{"formula": "Hf2 P1 S2", "sg": "R-3m, No. 166", "xc": "r2SCAN+rVV10", "formation energy [eV/atom]": -1.63}
{"formula": "plutonium(III) oxysulfide", "sg": "P-3m1, No. 164", "case": "uniaxially strained by +1.6% along [0001]", "xc": "MACE-MPA-0 (machine-learned potential)", "energy relative to the unstrained cell [meV/atom]": 2.051, "uniaxial stress, positive in tension [GPa]": 2.392}